Simulation summary

With DFT-r2SCAN, we obtain for MgVRh2 (Fm-3m, No. 225) a real dielectric function ε_1(633 nm) of 3.7 and an ε″(633 nm) of 23.
With DFT-r2SCAN, we obtain for Hf2NbSi2 (P4/mbm, No. 127) a real dielectric function ε_1(633 nm) of 3.3 and an ε″(633 nm) of 18.
With r2SCAN+U, we obtain for SrW4O12 (Im-3m, No. 229) a real dielectric function ε_1(633 nm) of -0.22 and an ε″(633 nm) of 0.28.
Calculations on HfAgIn (Pmmn, No. 59) with DFT-r2SCAN yield a real dielectric function ε_1(633 nm) of 3.3 and an ε″(633 nm) of 16.
With DFT-r2SCAN, we obtain for Y2Si (Cmcm) a real dielectric function ε_1(633 nm) of 7.9 and an ε″(633 nm) of 19.
Calculations on Au2Zn2In (P4/mbm, No. 127) with DFT-r2SCAN yield a real dielectric function ε_1(633 nm) of -29 and an ε″(633 nm) of 22.
Calculations on W3CrB2 (Fmm2, No. 42) with DFT-r2SCAN yield a real dielectric function ε_1(633 nm) of 4.1 and an ε″(633 nm) of 26.
Calculations on MgHf2Pt2 (P4/mbm, No. 127) with DFT-r2SCAN yield a real dielectric function ε_1(633 nm) of -0.76 and an ε″(633 nm) of 14.